Simulation summary

## thorium monosulphide (ThS) [Fm-3m]
HSE results
unit cell volume (Z = 4): 183.8 Å³

## Ir2RhZn [Pmm2]
PET-OMat-S (machine-learned potential) results
unit cell volume: 57.05 Å³
number of formula units Z: 1

## MgCuAgI4 [Aem2]
GGA-PBEsol results
unit cell volume: 937.8 Å³
number of atoms in the cell: 28

## FeIr6Cu [P4/mmm]
PET-OMat-S (machine-learned potential) results
unit cell volume: 110.8 Å³
number of formula units Z: 1

## AgLa2 [P4/mmm]
r²SCAN results
unit cell volume (Z = 2): 185.6 Å³

## Fr2O2 [Immm]
r2SCAN+rVV10 results
unit cell volume: 219.8 Å³
number of atoms in the cell: 8

## RbNaLi2Te2 [P4mm]
GGA-PBEsol results
unit cell volume (6 atoms): 176.5 Å³
volume per atom: 29.42 Å³

## Pd3TeS2 [R32]
r²SCAN results
unit cell volume (hexagonal axes): 654.0 Å³
number of atoms in the cell: 36

## Fe2Co3Ni3 [P4mm]
EAM (force field) results
unit cell volume: 89.40 Å³
number of formula units Z: 1
volume per atom: 11.18 Å³

## RuIn3 [P42/mnm]
GGA-PBE results
unit cell volume (Z = 4): 369.9 Å³

## VTiC2 [R-3m]
GGA-PBE results
unit cell volume (hexagonal axes, Z = 3): 114.4 Å³

## Ga4Al2N4SbP [Cm]
HISS+SOC results
unit cell volume (24 atoms): 343.8 Å³
volume per atom: 14.33 Å³

## AlHfC2 [P-6m2]
GGA-PBEsol results
unit cell volume (Z = 1): 52.51 Å³
volume per atom: 13.13 Å³

## WMoSi4 [P2]
GGA-PBEsol results
unit cell volume: 239.6 Å³
number of formula units Z: 3

## MgZnO2 [P3m1]
GGA-PBEsol results
unit cell volume: 47.42 Å³
number of formula units Z: 1

## Sn6SiC [P3m1]
GFN1-xTB (tight binding) results
unit cell volume (Z = 1): 211.1 Å³

## MnPd2Co3 [C2/m]
HISS results
unit cell volume (Z = 2): 170.2 Å³
volume per atom: 14.18 Å³

## HfB4O8 [C2/c]
HSE results
unit cell volume: 419.6 Å³
number of formula units Z: 4

## Na5Mg3Sb2O10 [P1]
r2SCAN+U results
unit cell volume (Z = 2): 455.6 Å³
volume per atom: 11.39 Å³

## AgZnGaS3 [C2221]
r²SCAN results
unit cell volume (Z = 4): 499.9 Å³

## Lu2ReO5 [C2/m]
r²SCAN results
unit cell volume: 405.1 Å³
number of formula units Z: 4

## TlWF6 [R-3]
r2SCAN+rVV10 results
unit cell volume (hexagonal axes, Z = 3): 366.0 Å³

## Mg3Ag2Zn4 [C2/m]
r²SCAN results
unit cell volume: 308.9 Å³
number of atoms in the cell: 18

## Nb6CoRh [Pm-3]
GGA-PBEsol results
unit cell volume: 130.0 Å³
number of atoms in the cell: 8

## AlBN2 [P-6m2]
PBE+D3(BJ) results
unit cell volume: 48.64 Å³
number of atoms in the cell: 4

## CaPbO3 [Pnma]
r²SCAN results
unit cell volume (20 atoms): 273.6 Å³

## Ag2GeTe2S [Cmc21]
r²SCAN results
unit cell volume: 671.0 Å³
number of formula units Z: 4
volume per atom: 27.96 Å³

## ZrTiZn2 [P4/mmm]
r²SCAN results
unit cell volume: 66.96 Å³
number of formula units Z: 1

## Ni5Cu3Sn4 [P3m1]
GGA-PBEsol results
unit cell volume (12 atoms): 167.2 Å³
volume per atom: 13.93 Å³

## ordered AuIn1.25Ga0.75 [P-43m]
GGA-PBEsol results
unit cell volume (12 atoms): 261.9 Å³

## Zr2Ru3GeSi3 [Amm2]
MACE-MPA-0 (machine-learned potential) results
unit cell volume (18 atoms): 282.7 Å³

## ordered InAs0.8P0.2 [Imm2]
SCAN+rVV10 results
unit cell volume: 549.6 Å³
number of atoms in the cell: 20
volume per atom: 27.48 Å³